Computed values

DFT-LDA predicts that MgSe₂Zn (space group P3m1) has a cell volume (4 atoms) of 93.65 Å³ and a volume per atom of 23.41 Å³.
MACE-MPA-0 (machine-learned potential) predicts that CNTi₂ (space group R3̄m) has a cell volume (hexagonal axes) of 117.7 Å³ and a number of formula units Z of 3.
GGA-PBE gives B₂VW (space group Amm2) a cell volume (Z = 2) of 78.32 Å³ and a volume per atom of 9.790 Å³.
r²SCAN+D3(BJ)-ATM gives Al₂AsIn₃N₂P₂ (space group Cm) a cell volume of 381.0 Å³ and a number of formula units Z of 2.
GGA-PBEsol predicts that Ga₆LaLi (space group P4/mmm) has a cell volume of 148.4 Å³, a number of atoms in the cell of 8 and a volume per atom of 18.56 Å³.
r²SCAN+rVV10 predicts that HgSe₄SnTl₂ (space group I4̄2m) has a cell volume of 448.3 Å³ and a number of atoms in the cell of 16.
rVV10 gives Br₇Ca₂ISr₂ (space group Cm) a cell volume of 856.4 Å³ and a number of formula units Z of 2.
GGA-PBEsol predicts that Pt2Mo-type VNi2 (space group Immm) has a cell volume of 65.93 Å³ and a number of formula units Z of 2.
GGA-PBEsol predicts that Hg₂SSe (space group P4̄m2) has a cell volume of 108.2 Å³ and a number of formula units Z of 1.
DFT-LDA gives CaInSI (space group R3m) a cell volume (hexagonal axes, 12 atoms) of 350.3 Å³.
SCAN predicts that Li5PS (space group P4/mmm) (remark: doubtful: the cell isn't fully relaxed) has a cell volume (Z = 1) of 97.46 Å³.
HSE06 hybrid DFT gives CdSe (space group P6₃/mmc) a cell volume (4 atoms) of 93.25 Å³.
PET-OMat-S (machine-learned potential) gives BaCa₂Zn₂ (space group Cmmm) a cell volume (10 atoms) of 336.5 Å³.
r²SCAN+rVV10 gives cubic elpasolite F₆LuNaRb₂ a cell volume of 658.8 Å³ and a number of atoms in the cell of 40.
r2SCAN meta-GGA predicts that NpO₁₂Pa₃Rb₄ (space group Im3̄m) has a cell volume of 666.4 Å³ and a number of atoms in the cell of 40.
r2SCAN meta-GGA gives CaO₂Si (space group Imma) a cell volume of 218.2 Å³ and a number of formula units Z of 4.
GGA-PBEsol gives RbScTe₂ (space group P6₃/mmc) a cell volume of 262.2 Å³ and a number of atoms in the cell of 8.
r²SCAN+rVV10 gives Cd₃Hg₂S₅ (space group I4̄m2) a cell volume (20 atoms) of 505.2 Å³ and a volume per atom of 25.26 Å³.
HSE06 hybrid DFT predicts that Pb₅Se₃Te₂ (space group Immm) has a cell volume of 629.6 Å³ and a number of formula units Z of 2.
HSE06 hybrid DFT predicts that AlFe₂V (space group Cmmm) has a cell volume (8 atoms) of 90.10 Å³.
r2SCAN meta-GGA gives Ga2B4P5O20(PO4) (space group P-4) a cell volume (Z = 1) of 417.2 Å³.
r2SCAN meta-GGA gives Au₃Cs₂Rb (space group P3̄m1) a cell volume (6 atoms) of 225.4 Å³.
GGA-PBE predicts that KMgSb (space group P4/nmm) has a cell volume of 195.5 Å³ and a number of atoms in the cell of 6.
GGA-PBEsol gives F₄MgRbTl (space group I4mm) a cell volume (14 atoms) of 226.8 Å³.